r2SCAN run on FeCo4Al5 (P4/mmm, No. 123), (110) facet, thickness t = 8.0 Å (remark: doubtful) finished: work function = 4.8 eV
r2SCAN run on C54 titanium disilicide (Fddd, No. 70), (001) facet finished: work function = 3.6 eV [observed: TiSi2 (Fddd): work function 4 eV]
r2SCAN run on W2FeB2 (P4/mbm, No. 127), (100) facet, Fe termination above B finished: work function = 4.2 eV
r2SCAN run on Ni3Sn-type Sc3In, (20-21) facet finished: work function = 3.6 eV
r2SCAN run on NdOs4P12 skutterudite, (110) facet, 2 P termination above Os2P2 finished: work function = 4.8 eV
r2SCAN run on Y4Ni2GaGe4 (C2/m, No. 12), (20-1) facet, without spin polarization finished: work function = 3.9 eV
r2SCAN run on Ta3Ge (Cmcm, No. 63), (113) facet finished: work function = 4.1 eV
r2SCAN+rVV10 run on keithconnite (Pd20Te7), (11-23) facet finished: work function = 4.8 eV
r2SCAN+rVV10 run on BaAgSb (P63/mmc, No. 194), (0001) facet, a half layer of Ba termination above AgSb (remark: The ionisation energy lies outside the usual range, so it may be wrong) finished: work function = 1.2 eV
r2SCAN run on ZrNiAu (Pnma, No. 62), (112) facet, without spin polarization finished: work function = 4.2 eV
r2SCAN run on NdRhSi3 (I4mm, No. 107), (001) facet, Nd termination above Si finished: work function = 2.7 eV
PBEsol run on Ru2GeSi (P21), (100) surface, 9.5 Å film finished: work function = 4.7 eV
r2SCAN run on PtGe2 (Fm-3m), (331) surface finished: work function = 4.7 eV
r2SCAN run on C14 Laves phase NbFe2 (P63/mmc), (21-30) surface finished: work function = 4.0 eV
r2SCAN run on Sc3CuO (Cmcm, No. 63), (130) facet finished: work function = 3.3 eV
r2SCAN run on Pa (protactinium) (I4/mmm, No. 139), (100) facet, Pa termination above Pa finished: work function = 3.1 eV
r2SCAN run on Ba2Cu3O5 (Immm, No. 71), (001) facet, Cu termination above O finished: work function = 4.3 eV
r2SCAN run on Sc2Rh2Ga3 (C2/m), (31-1) surface, ending in Rh over Sc finished: work function = 3.9 eV
r2SCAN run on Ir3Sn7 (Im-3m, No. 229), (211) facet, 2 Sn termination above Ir3Sn3 finished: work function = 4.4 eV
r2SCAN run on LaPaC2 (R-3m, No. 166), (10-17) facet finished: work function = 2.2 eV
HSE06+D3(BJ) run on Nb2TiSe6 (C2/m), sheet, 1 layer finished: work function = 5.1 eV
r2SCAN run on YbCo2Al9 (P6/mmm, No. 191), (10-10) facet, without spin polarization finished: work function = 3.9 eV
r2SCAN run on Zr3S2 (P63/mmc, No. 194), (10-10) facet finished: work function = 4.3 eV
SCAN+rVV10 run on Mg3ZnIn (C2/m, No. 12), (110) facet, thickness t = 8.1 Å finished: work function = 3.6 eV